ZnRh2NiC (space group P4/mmm, no. 123) was studied in DFT-r2SCAN, where its conventional cell volume equals 59.90 Å³ and its number of atoms in the cell equals 5. niobium disulphide (space group P-3m1, no. 164) was studied in rev-vdW-DF2, where its conventional cell volume (3 atoms) equals 57.44 Å³ and its volume per atom equals 19.15 Å³. Within rMS-RPBEl, Ag2Pt5Pd (space group Immm, no. 71) is found to have a conventional cell volume (16 atoms) of 245.1 Å³. Within DFT-PBEsol, AlZn2 (space group P-3m1, no. 164) is found to have a conventional cell volume of 44.79 Å³ and a number of atoms in the cell of 3. Within DFT-r2SCAN, Rb2PdH4 (space group P42/mnm) is found to have a conventional cell volume (14 atoms) of 295.0 Å³. Nb2Hf2N3 (space group I4/mmm, no. 139) was studied in DFT-PBEsol, where its conventional cell volume (Z = 2) equals 172.5 Å³. Within DFT (LDA), MoC (space group P3m1) is found to have a conventional cell volume of 228.9 Å³ and a number of formula units Z of 10. Within DFT-PBEsol, Ag3PdTi4 (space group P4/mmm, no. 123) is found to have a conventional cell volume (8 atoms) of 127.4 Å³. Within DFT-PBE, Cs4ICl3 (space group Im-3m, no. 229) is found to have a conventional cell volume of 620.6 Å³ and a number of formula units Z of 2. Within DFT-r2SCAN, La3Lu (space group Pm-3m) is found to have a conventional cell volume of 140.4 Å³ and a number of formula units Z of 1. Within PET-OMAD-S (machine-learned potential), alpha-soda ash is found to have a conventional cell volume of 147.8 Å³ and a number of formula units Z of 2. Within DFT-PBE, Au3Na2 (space group Immm, no. 71) is found to have a conventional cell volume of 231.6 Å³ and a number of formula units Z of 2.